Computed values

Q: What does LDA give for orthorhombic Mn$_{2}$SnS$_{4}$ (manganese tin sulfide) (No. 65)?
A: The N(E) within ~0.2 eV of E$_{F}$ is 0.088 states/eV per atom and the highest spin moment of any atom is 4.170 μ_B.

Q: What does rev-vdW-DF2 give for rhombohedral intermetallic Sr$_{2}$RuGa (No. 160) (+1.5% biaxial strain in the (0001) plane)?
A: The N(E) within ~0.2 eV of E$_{F}$ is 0.854 states/eV per atom, the mean magnitude of the group velocity on the Fermi surface is 3.405 10⁵ m/s, the strain energy per atom is 4.898 meV atom⁻¹ and the ⟨σ$_{∥}$⟩ (tension positive) is 1.484 GPa.

Task: estimate the HSE06 result for orthorhombic intermetallic HfGa$_{5}$ (No. 65).
Answer: N(E) within ~0.2 eV of E$_{F}$ 0.357 states/eV per atom

Task: estimate the r²SCAN+D3(BJ)-ATM result for the (010) face of monoclinic Y$_{5}$HfN$_{6}$ (yttrium hafnium nitride) (No. 12) (5.1 Å film).
Answer: N(E) within ~0.2 eV of E$_{F}$ 0.239 states/eV per atom